Computed values

r²SCAN with HSE06 band edges gives yttrium substituting for calcium (Y_{Ca}) in cubic Ca2Ge [Fm-3m] a transition level above valence band (+1/0) of 1.01 eV and a transition level below conduction band (+1/0) of 0.02 eV. r²SCAN+rVV10 gives monoclinic YSnTe3 [C2/m] a field gradient Vzz (Y) of -3.03 ×10²¹ V/m², a field gradient's asymmetry (Y) of 0.10, a field gradient Vzz (Sn) of -13.9 ×10²¹ V/m² and a field gradient's asymmetry (Sn) of 0.02. HSE06 hybrid DFT predicts that hexagonal Sc5Ge3 [P63/mcm] (ε_biax = -1.5% in the (0001) plane) (remark: doubtful: the average over energy may be far from the value at the Fermi level itself, and can even change the other way) has a density of states within about 0.4 eV of the Fermi level of 0.410 states/eV per atom. r2SCAN meta-GGA gives cubic ZrTaNbIr [F-43m] an interband ε2 (0.5 eV) of 80, an interband ε2 (0.75 eV) of 66, an interband ε2 (1 eV) of 53, an interband ε2 (1.25 eV) of 61, an interband ε2 (1.5 eV) of 42 and an interband ε2 (2 eV) of 25.